Task: estimate the DFT-r2SCAN result for hexagonal SrBi2O(BO3)2 (P63/m).
Answer: net moment 0.00 μB/formula unit

Task: estimate the DFT-r2SCAN result for cubic Fe4OsRh3 (Im-3m) (remark: the magnetic order is undecided).
Answer: net moment 18.0 μB/formula unit

Q: What does DFT-r2SCAN give for orthorhombic HfGa (Pbcm)?
A: The net moment is 0.00 μB/formula unit.

Task: estimate the r2SCAN+rVV10 result for triclinic TlTaBr5Cl3 (P1).
Answer: net moment 0.00 μB/formula unit